Within r2SCAN+rVV10 shifted to the HSE06 gap, monoclinic CdCl₈Ga₂ (C2/m, monoclinic) is found to have a photon energy at which the direct absorption coefficient reaches 1 μm⁻¹ of 5.31 eV, a computed energy difference ΔE (absorption onset minus band gap) of 0.13 eV, a photon energy at which the direct absorption coefficient reaches 10 μm⁻¹ of 5.92 eV, an α_direct at λ = 589 nm of 0.00 per μm and an ideal solar cell efficiency for a 0.5 μm thick absorber with direct absorption only of 0.0 %.

Within r2SCAN+rVV10 shifted to the HSE06 gap, C14H12N4O3 (P-1) is found to have a photon energy at which the direct absorption coefficient reaches 1 μm⁻¹ of 4.10 eV, a computed energy difference ΔE (absorption onset minus band gap) of 0.03 eV, a photon energy at which the direct absorption coefficient reaches 10 μm⁻¹ of 4.23 eV, an α_direct at λ = 589 nm of 0.00 per μm and an ideal solar cell efficiency for a 0.5 μm thick absorber with direct absorption only of 0.0 %.

Within r2SCAN shifted to the HSE06 gap, trigonal Be₂F₈KTl₃ (P3̄m1, trigonal) is found to have a photon energy at which the direct absorption coefficient reaches 1 μm⁻¹ of 5.72 eV, a computed energy difference ΔE (absorption onset minus band gap) of 0.05 eV, a photon energy at which the direct absorption coefficient reaches 10 μm⁻¹ of 5.87 eV, an α_direct at λ = 589 nm of 0.00 per μm and an ideal solar cell efficiency for a 0.5 μm thick absorber with direct absorption only of 0.0 %.

monoclinic lanthanum tetraphosphate (C2/c, monoclinic) was studied in r2SCAN shifted to the HSE06 gap, where its photon energy at which the direct absorption coefficient reaches 1 μm⁻¹ equals 7.27 eV, its computed energy difference ΔE (absorption onset minus band gap) equals 0.03 eV, its photon energy at which the direct absorption coefficient reaches 10 μm⁻¹ equals 7.64 eV, its α_direct at λ = 589 nm equals 0.00 per μm and its ideal solar cell efficiency for a 0.5 μm thick absorber with direct absorption only equals 0.0 %.

Within r2SCAN+rVV10 shifted to the HSE06 gap, monoclinic C₁₂H₁₈N₂O₂ (P2₁/c, monoclinic) is found to have a photon energy at which the direct absorption coefficient reaches 1 μm⁻¹ of 6.18 eV, a computed energy difference ΔE (absorption onset minus band gap) of 0.07 eV, a photon energy at which the direct absorption coefficient reaches 10 μm⁻¹ of 6.20 eV, an α_direct at λ = 589 nm of 0.00 per μm and an ideal solar cell efficiency for a 0.5 μm thick absorber with direct absorption only of 0.0 %.

tetragonal Ba₄Cu₂Nd₂O₉ (P4̄n2, tetragonal) was studied in r2SCAN shifted to the HSE06 gap (remark: 4f levels left out), where its photon energy at which the direct absorption coefficient reaches 1 μm⁻¹ equals 3.61 eV, its computed energy difference ΔE (absorption onset minus band gap) equals 0.00 eV, its photon energy at which the direct absorption coefficient reaches 10 μm⁻¹ equals 3.63 eV, its α_direct at λ = 589 nm equals 0.00 per μm and its ideal solar cell efficiency for a 0.5 μm thick absorber with direct absorption only equals 0.8 %.

K3PdCl5 (P4/mbm) was studied in r2SCAN+rVV10 shifted to the HSE06 gap, where its photon energy at which the direct absorption coefficient reaches 1 μm⁻¹ equals 3.30 eV, its computed energy difference ΔE (absorption onset minus band gap) equals 0.14 eV, its photon energy at which the direct absorption coefficient reaches 10 μm⁻¹ equals 3.86 eV, its α_direct at λ = 589 nm equals 0.00 per μm and its ideal solar cell efficiency for a 0.5 μm thick absorber with direct absorption only equals 2.0 %.

Li2Ta4O11 (R-3c) was studied in r2SCAN shifted to the HSE06 gap, where its photon energy at which the direct absorption coefficient reaches 1 μm⁻¹ equals 5.22 eV, its computed energy difference ΔE (absorption onset minus band gap) equals 0.20 eV, its photon energy at which the direct absorption coefficient reaches 10 μm⁻¹ equals 5.35 eV, its α_direct at λ = 589 nm equals 0.00 per μm and its ideal solar cell efficiency for a 0.5 μm thick absorber with direct absorption only equals 0.0 %.